[r²SCAN] CrB-type PtTh: unscreened intraband plasma energy = 5.14 eV, minimum unscreened plasma energy over polarizations = 4.79 eV, energy of the lowest plasmon mode = 13.89 eV, −ε1/ε2 at 633 nm = 0.29, solar absorptivity of the opaque material = 41 %, visible light transmittance of a 10 nm film = 34 %
[rVV10] Ge3Sb2Se2Te4 (No. 8), neutral Te vacancy (VTe) (site 2 of 4), 33-atom cell, from the pure elements (remark: doubtful: it relaxed to a cell whose proportions differ from the given one's by over 8%): energy of formation = 1.3 eV
[r²SCAN+rVV10] amorphous SiO2-TiO2-Nb2O5 (37.9 mol% TiO2 and 18.3 mol% Nb2O5, balance SiO2) (remark: a learned potential made the glass): harmonic lattice specific heat CV at 100 K = 0.233 J/(g K), harmonic lattice specific heat CV at 150 K = 0.358 J/(g K), harmonic lattice specific heat CV at 200 K = 0.459 J/(g K), harmonic lattice specific heat CV at 250 K = 0.538 J/(g K), harmonic lattice specific heat CV at 300 K = 0.601 J/(g K), harmonic lattice specific heat CV at 400 K = 0.689 J/(g K)
[r²SCAN+rVV10 with HSE06 band edges] HoAuSn(110) (F-43m)/GaP(110) (F-43m) interface (remark: 4f levels left out): valence band discontinuity ΔEv (positive if higher in HoAuSn) = 0.848 eV, conduction band discontinuity ΔEc (positive if higher in HoAuSn) = -1.32 eV
[optPBE-vdW] CrRaS2(001) slab (No. 129), 9.1 Å film (remark: doubtful: it includes the strain energy of another functional's geometry): surface energy per unit area = 0.4 J/m²
[HSE06] Sr2YSbO6 (P21/c), Mn on Sb's site: (+/0) CTL above the VBM = 0.45 eV, (+/0) CTL below the CBM = 5.32 eV, (0/-) CTL above the VBM = 0.86 eV, (0/-) CTL below the CBM = 4.91 eV, (-/2-) CTL above the VBM = 3.59 eV, (-/2-) CTL below the CBM = 2.18 eV
[rev-vdW-DF2] ScFe2CrN (No. 123): magnetic moment = 0.3 μB per atom
[HSE06] Gd2W3O12 (C2/c): theoretical smallest direct band-gap energy Eg,dir = 5.30 eV, theoretical band gap with SOC = 5.21 eV
[r²SCAN] Bi2AuPd2 (No. 127): plasma frequency = 4.49 eV, Fermi velocity vF (rms) = 7.20 ×10⁵ m/s, ρ·λ = 18.2 ×10⁻¹⁶ Ω m², minimum unscreened plasma frequency = 4.12 eV, largest principal plasma frequency = 5.15 eV, product of resistivity and electron mean free path along the most favourable axis = 14.6 ×10⁻¹⁶ Ω m²
[PBEsol] Mg3ZnO4 (P3m1), +1.5% biaxial strain in the (0001) plane: softest optical mode frequency at q = 0 (negative if unstable) = 89.74 1/cm, mean κ_lat (T = 300 K) = 35.04 W m-1 K-1, κph(300 K) perpendicular to the c axis = 43.22 W m-1 K-1, lattice contribution to the c-axis thermal conductivity at 300 K = 18.66 W m-1 K-1, average κL at 300 K (isotopically pure) = 37.70 W m-1 K-1
[r²SCAN] Sc3FeGa3Sn2 (P-62m), (10-10) surface, 12.0 Å film: surface energy per unit area = 1.0 J/m²
[r²SCAN] Zr4FeNiBi2 (Pm): V/N = 21 Å^3/atom
[r²SCAN with HSE06 band edges] Sr3BO3P (No. 194), Li dopant on a Sr site (LiSr), site 4f at 1/3 2/3 0.6 (remark: further charges may be stable): 0–0 transition energy for electron capture starting from charge state 0 = 2.13 eV, Franck–Condon relaxation energy on electron trapping by the 0 charge state = 0.50 eV, ⟨ħω⟩ (e⁻ capture, initial q = 0) = 40 meV, Huang–Rhys factor S (lower bound, electron capture, q = 0) = 12.6, classical electron capture barrier for charge state 0 = 1.33 eV, luminescence peak if a centre of charge 0 captures an electron radiatively = 1.63 eV
[r²SCAN+rVV10] Na3AcBi2Te6 (C2/m): V/N = 34 Å^3/atom
[HSE06 with spin–orbit coupling] Al0.1875In0.8125As/InP0.4375As0.5625 interface, pseudomorphic on GaAs0.25Sb0.75(001): conduction band discontinuity ΔEc (positive if higher in InP0.4375As0.5625) = -0.048 eV, valence band discontinuity ΔEv (positive if higher in Al0.1875In0.8125As) = 0.071 eV, theoretical Eg(In0.8125Al0.1875As) = 0.720 eV, theoretical Eg(InAs0.5625P0.4375) = 0.744 eV
[r²SCAN] PdRuLa2N (No. 123): lanthanum electric field gradient (Vzz) = -20.4 ×10²¹ V/m², La-site field-gradient asymmetry parameter = 0.50, unsigned quadrupole coupling constant (QCC) of La = 101 MHz, highest ν_NQR(La) = 21.2 MHz, ruthenium electric field gradient (Vzz) = -21.1 ×10²¹ V/m², Ru-site field-gradient asymmetry parameter = 0.00